Computed values

| formula | symmetry | case | functional | remark | result |
|---|---|---|---|---|---|
| Lu0.5Bi1.5Sn2O7 | No. 227 | configurationally random alloy | r2SCAN | The cell didn't keep the structure that is given, since the atoms of one kind of site moved 0.31 Å together, so its values are those of a distorted form | energy of mixing -12.1 meV/atom; enthalpic interaction parameter -0.356 eV per shared site; density ρ 8.33 g/cm3; volume expansion relative to Vegard's rule 2.1 % |
| monoclinic Ag2F7Sn | No. 15 | - | HSE06 | - | computed direct gap Eg^dir 2.33 eV |
| orthorhombic AsGa3NP | No. 44 | - | r2SCAN | - | density ρ 5.167 g/cm3; average nearest-neighbor distance 2.212 Å; a-axis lattice constant 3.701 Å; b lattice parameter 3.702 Å; cell length c 15.44 Å; ⟨d⟩ from the N site to its 4 NNs 2.088 Å |
| orthorhombic ClCoO2Ra | No. 63 | - | r2SCAN+U | - | effective mass of electrons 2.00 m0 |
| cubic Co7Ga6Zr4 | No. 229 | - | r2SCAN | metallic, and in good metals electrons carry most of the heat | Pugh ratio (K/G) 1.83; longitudinal sound velocity 5.47 km s⁻¹; transverse wave speed cT 3.07 km s⁻¹; average sound velocity 3.42 km s⁻¹; TD 416 K; κL,min 1.1 W m⁻¹ K⁻¹ |
| tetragonal CoPRu | No. 129 | - | r2SCAN | - | computed Eg 0.00 eV |
| triclinic In2MnSSe3 | No. 1 | - | HSE06 | - | computed Eg 2.11 eV |
| rhombohedral As2PbTe4 | No. 166 | lattice fixed to that of GeAs2Te4 | HSEsol | - | computed Eg 0.49 eV |